DFT results

| crystal | symmetry | case | method | remark | result |
|---|---|---|---|---|---|
| CuHfN2 | I41/amd | - | TASK | - | mean density of states in a window of roughly ±0.2 eV centred on EF 0.294 states/eV per atom |
| Na2CeNpCl8 | P-1 | - | r²SCAN+U | - | ΔEf -2.36 eV/atom |
| hexagonal lanthanum sesquioxide | P-3m1 | gold substitutional on lanthanum | r²SCAN with HSE06 band edges | further charges may be stable | zero-phonon line for hole capture in charge state -1 2.73 eV; Franck-Condon shift dFC for capture of a hole by a center of charge -1 1.54 eV; average vibrational quantum for hole capture by a center of charge -1 37 meV; lower-bound Huang-Rhys factor for capture of a hole by the defect with charge -1 41.6; classical nonradiative hole-trapping barrier (defect charge -1 before capture) 0.23 eV; peak photon energy emitted if hole capture by the -1 charge state is radiative 1.18 eV |
| CdBr2 | R-3m | sheet, 2 layers | optB86b-vdW | - | E_vac − E_CBM 4.35 eV |
| Ti3MoGa2 | P4/mmm | (110) surface plane, film thickness 6.8 Å | GGA-PBEsol | - | work function Φ 4.51 eV |
| Zr2TiN3 | Immm | - | r²SCAN | - | calculated energy gap 0.00 eV |
| LiMnO4·3H2O | P63mc | (20-21) surface plane, spin-unpolarized | r²SCAN+rVV10 | - | surface formation energy 0.35 J m-2 |
| germanium | R-3m | - | HSE | doubtful | calculated energy gap 0.00 eV |
| Li3VO4·6H2O | R3 | - | r²SCAN | - | bulk-to-shear modulus ratio 3.02; longitudinal wave speed cL 5.96 km/s; S-wave velocity VS 2.86 km/s; average speed of sound 3.21 km/s; Debye characteristic temperature 463 K; amorphous limit of the lattice thermal conductivity 1.5 W/mK |
| NiCoP2S6 | C2 | - | r²SCAN+rVV10 | - | total magnetic moment per atom 0.00 Bohr magnetons per atom |
| CsBeBr3 | R3m | - | r²SCAN+rVV10 | - | ΔEf -1.54 eV/atom |
| LaSc5O9 | Cm | -0.8% uniaxial strain along [010] | DFT-LDA | - | calculated Eg^dir 3.226 eV |